{"formula": "Hf2NiRuSb2", "sg": "I-42d", "xc": "r2SCAN meta-GGA", "frequency ω of the strongest infrared-active mode [cm^-1]": 213, "integrated intensity of the strongest infrared absorption band [km/mol]": 1009, "total infrared absorption intensity [km/mol]": 2165, "highest polar LO phonon frequency [cm^-1]": 254}
{"formula": "strontium tantalum nitride (Sr2TaN3)", "sg": "C2/c", "case": "point defect Va_Ta", "xc": "r²SCAN with HSE06 band edges", "number of unpaired electrons (q = -5)": 0.00}
{"formula": "InVO(PO4)", "sg": "P-1", "case": "at T = 600 K", "xc": "r²SCAN+U", "ω at 50% κph accumulation (100 nm grains) [cm^-1]": 69, "ω at 90% κph accumulation (100 nm grains) [cm^-1]": 348}
{"formula": "Ir-Cu-Al compound IrCu4Al5", "sg": "C2/m", "xc": "HSE06 hybrid DFT", "volume [Å3/atom]": 14}
{"formula": "Sr4AgAuO4F2", "sg": "C2/m", "xc": "DFT (PBEsol)", "static relative permittivity": 11}
{"formula": "rock-salt barium monoselenide", "expt.": "zone-centre TO phonon 100 cm⁻¹", "xc": "BLYP", "νTO(Γ) [cm^-1]": 92.0}
{"formula": "diamond cubic Si", "sg": "Fd-3m", "case": "Bi on Si's site next to a vacancy of Si", "xc": "r2SCAN meta-GGA", "binding energy of the complex (Bi_Si^{+1} + Va_Si^{0} → (Bi_Si–Va_Si)^{+1}, positive if bound) [eV]": 1.55, "binding energy of the complex (Bi_Si^{+1} + Va_Si^{-1} → (Bi_Si–Va_Si)^{0}, positive if bound) [eV]": 1.97}
{"formula": "Sb3Al2P3As2", "sg": "R3m", "xc": "DFT (PBEsol)", "mean density of states in a window of roughly ±0.2 eV centred on EF [states/eV per atom]": 0.262}
{"formula": "Ba-Pd-Ga compound BaPd2Ga", "sg": "R-3m", "case": "-1.5% equibiaxial strain in (0001)", "xc": "TASK", "calculated Eg [eV]": 0.0}
{"formula": "Zr-Nb-Pd compound Zr3NbPd2", "sg": "P4/mmm", "xc": "r2SCAN meta-GGA", "average Bader volume of Zr [Å³]": 15.6, "average Bader volume of Nb [Å³]": 22.5, "average Bader volume of Pd [Å³]": 22.9}
{"formula": "tetragonal platinous sulfide", "case": "[100] axis strained uniaxially by +1%", "xc": "r2SCAN meta-GGA", "softest optical mode frequency at q = 0 (negative if unstable) [cm^-1]": 108.1, "κl,avg (300 K) [W/(m K)]": 73.91, "κL perpendicular to c at 300 K [W/(m K)]": 76.08, "c-axis phonon thermal conductivity κph at T = 300 K [W/(m K)]": 69.56, "mean phonon thermal conductivity κph at 300 K, excluding phonon-isotope scattering [W/(m K)]": 77.73}
{"formula": "Ca2MgSi2O7", "sg": "P21/c", "expt.": "Ca2MgSi2O7 (akermanite, P-421m): refractive index 1.633 (single crystal, at 589 nm, single listed index); Ca2MgSi2O7 (åkermanite, P-421m): size of the birefringence 0.006", "xc": "HSE06 hybrid DFT", "high-frequency dielectric constant": 2.73, "refractive index": 1.65, "linear birefringence": 0.014, "normal-incidence reflectance below the band gap": 0.060, "high-frequency polarizability α∞ [Å³ per formula unit]": 12.9}
{"formula": "BaMgZn2Ge2", "sg": "P-3m1", "xc": "r2SCAN meta-GGA", "average Bader volume of Ba [Å³]": 27.9, "average Bader volume of Mg [Å³]": 6.5, "average Bader volume of Zn [Å³]": 19.5, "average Bader volume of Ge [Å³]": 29.1}
{"formula": "amorphous Si40N40O20", "case": "point defect Fe_i, site-averaged, EF at the VBM, referenced to bcc Fe", "xc": "r2SCAN meta-GGA", "remark": "the same calculation in HSE06 failed its lab check in oxides; a learned potential made the glass", "formation energy of the defect with charge +2 [eV]": 0.20, "formation energy of the defect with charge +1 [eV]": 0.97, "formation energy of the defect with charge 0 [eV]": 2.72}
{"formula": "Sm2O2Te", "sg": "I4/mmm", "case": "at T = 600 K", "xc": "r2SCAN meta-GGA", "lattice thermal conductivity [W/(m K)]": 2.9, "kL (no isotope scattering) [W/(m K)]": 3.0, "κL at 100 nm grain size [W/(m K)]": 2.6, "lattice component of thermal diffusivity [mm²/s]": 1.5, "isochoric volumetric heat capacity [MJ/(m³ K)]": 1.95, "heat-capacity-weighted phonon–phonon linewidth in per cent of frequency": 3.5}
{"formula": "Ta-Mn-Ir-Al compound TaMnIrAl", "sg": "F-43m", "case": "+1.5% strain along the [111] axis, no transverse cell relaxation", "xc": "MACE-MPA-0 (machine-learned potential)", "softest optical mode frequency at q = 0 (negative if unstable) [cm^-1]": 140.6}
{"formula": "Ba-Mg compound Ba5Mg", "sg": "Cmmm", "xc": "r2SCAN meta-GGA", "electric field gradient Vzz at Mg [×10²¹ V/m²]": 1.02, "η of the EFG at Mg": 0.09, "abs(CQ) for Mg [MHz]": 4.92, "highest Mg NQR frequency [MHz]": 1.47}
{"formula": "Cs-Tl-Bi compound Cs4TlBi3", "sg": "Pmm2", "case": "neutral point defect Va_Bi (site 2 of 3), 32-atom simulation cell", "xc": "N12", "mean density of states in a window of roughly ±0.4 eV centred on EF [states/eV per atom]": 0.536}
{"formula": "Pt-Ni-Cu-Al compound Pt4NiCuAl9", "sg": "P1", "xc": "r2SCAN meta-GGA", "cell parameter a [Å]": 4.120, "b lattice parameter [Å]": 4.120, "cell length c [Å]": 17.13}
{"formula": "YZnNiSn2", "sg": "I-4m2", "xc": "DFT (PBEsol)", "volume [Å3/atom]": 20}
{"formula": "lanthanum selenide (La4Se3)", "sg": "R-3m", "xc": "r²SCAN+rVV10", "plasma energy [eV]": 2.41, "vF,rms [×10⁵ m/s]": 3.80, "bulk resistivity × electron mean free path [×10⁻¹⁶ Ω m²]": 36.1, "lowest free-carrier plasma energy [eV]": 1.09, "ħω_p (max) [eV]": 2.85, "electrical resistivity times electron mean free path (ρ·λ) for transport along the best axis [×10⁻¹⁶ Ω m²]": 26.7}
{"formula": "C10H8N6O4Tl2", "sg": "P21/c", "xc": "r²SCAN+rVV10", "electric field gradient Vzz at Tl [×10²¹ V/m²]": -12.4, "η of the EFG at Tl": 0.78}
{"formula": "Fe2SeS2", "sg": "P21/c", "xc": "r²SCAN+rVV10", "formation energy from the elements [eV per atom]": -0.4}
{"formula": "LaTiO3Br", "sg": "C2/m", "xc": "r2SCAN meta-GGA", "abs(CQ) for Ti [MHz]": 36.3, "highest Ti NQR frequency [MHz]": 7.73, "electric field gradient Vzz at Br [×10²¹ V/m²]": -3.49, "η of the EFG at Br": 0.85, "abs(CQ) for Br [MHz]": 26.1, "highest Br NQR frequency [MHz]": 14.5}